Simulation summary

WC gives AgAsS (Pnma) a conventional cell volume of 278.8 Å³ and a number of formula units Z of 4. GGA-PBE gives LiAg3Cl4 (C2/m) a conventional cell volume (16 atoms) of 335.9 Å³. SevenNet-l3i5 (machine-learned potential) gives Cd3S2Se (P3m1) a conventional cell volume (12 atoms) of 329.0 Å³. PET-OMat-S (machine-learned potential) gives In4P2AsSb (Amm2) a conventional cell volume (16 atoms) of 474.6 Å³. MACE-MPA-0 (machine-learned potential) gives ScInS3 (P6_3/mmc) a conventional cell volume (10 atoms) of 234.5 Å³ and a volume per atom of 23.45 Å³. r2SCAN50 gives HgZnSeS (Cc) a conventional cell volume of 378.9 Å³, a number of formula units Z of 4 and a volume per atom of 23.68 Å³. GGA-PBEsol gives CoTaTi (Fmmm) a conventional cell volume of 350.4 Å³ and a number of atoms in the cell of 24. MS-PBEl predicts that MnP-type NiSi (Pnma) has a conventional cell volume of 94.62 Å³ and a number of formula units Z of 4. DFT-LDA gives SnSi7C8 (Pm) a conventional cell volume of 170.7 Å³ and a number of formula units Z of 1. r²SCAN predicts that AuPdMg3 (Cmcm) has a conventional cell volume (20 atoms) of 347.7 Å³. PET-MAD-S 1.6+D3(BJ) (machine-learned potential) gives ZrNAt (Pmmn) a conventional cell volume (Z = 2) of 150.5 Å³ and a volume per atom of 25.09 Å³. r2SCAN+rVV10 gives AuK2Br4 (P2/m) a conventional cell volume (14 atoms) of 464.2 Å³. r²SCAN predicts that Sn3PdSc3 (C2/m) has a conventional cell volume of 623.3 Å³, a number of atoms in the cell of 28 and a volume per atom of 22.26 Å³. GGA-PBEsol predicts that SnSi2Ge3 (P3m1) has a conventional cell volume of 142.7 Å³ and a number of atoms in the cell of 6. r²SCAN gives AlSr (Cmcm) a conventional cell volume (Z = 4) of 271.4 Å³ and a volume per atom of 33.92 Å³. HSE gives Ba3Pt3Al2ZnIn3 (Cm) a conventional cell volume of 646.7 Å³ and a number of formula units Z of 2. GGA-PBEsol predicts that CoFeB (Ima2) has a conventional cell volume (Z = 4) of 102.5 Å³. HSE gives InAg2Pt (I-4m2) a conventional cell volume (8 atoms) of 140.4 Å³ and a volume per atom of 17.54 Å³. SevenNet-l3i5 (machine-learned potential) predicts that Mo3B4 (Immm) has a conventional cell volume (14 atoms) of 136.6 Å³. rVV10 predicts that Sn2GeZnS4 (Pm) has a conventional cell volume (8 atoms) of 197.0 Å³ and a volume per atom of 24.63 Å³. r²SCAN predicts that YLiS2 (I4_1/amd) has a conventional cell volume (16 atoms) of 329.8 Å³. r2SCAN+rVV10 predicts that Ga6P3Sb2As (Cm) has a conventional cell volume (Z = 2) of 552.4 Å³ and a volume per atom of 23.02 Å³. GGA-PBEsol gives MgS2 (R-3m) (remark: doubtful: it relaxed to a cell whose proportions differ from the given one's by over 8%) a conventional cell volume (hexagonal axes) of 182.6 Å³ and a number of atoms in the cell of 9. optB86b-vdW predicts that GeSbTe3 (R3m) has a conventional cell volume (hexagonal axes, Z = 3) of 448.2 Å³. GGA-PBEsol gives Ga2InP3 (P3m1) a conventional cell volume (6 atoms) of 130.8 Å³. r2SCAN+rVV10 predicts that BaMgI4 (Pnma) has a conventional cell volume (Z = 4) of 1080 Å³. PET-OMAD-S (machine-learned potential) gives Be3Zn3SSe5 (P3m1) a conventional cell volume of 229.4 Å³ and a number of atoms in the cell of 12. PET-OMAD-S (machine-learned potential) predicts that Mo2AsS2 (P21/m) has a conventional cell volume of 166.1 Å³ and a number of atoms in the cell of 10. GGA-PBEsol gives tetragonal perovskite SnTiO3 (P4mm) a conventional cell volume (5 atoms) of 64.62 Å³ and a volume per atom of 12.93 Å³. r²SCAN predicts that MnGeP2 (I-42d) has a conventional cell volume (16 atoms) of 329.9 Å³ and a volume per atom of 20.62 Å³. r²SCAN gives Ca2O2BrCl2 (C2/m) a conventional cell volume of 301.9 Å³, a number of atoms in the cell of 14 and a volume per atom of 21.56 Å³. r2SCAN+rVV10 gives luzonite-type In3GaAs4 (P-43m) a conventional cell volume of 213.4 Å³ and a number of formula units Z of 1.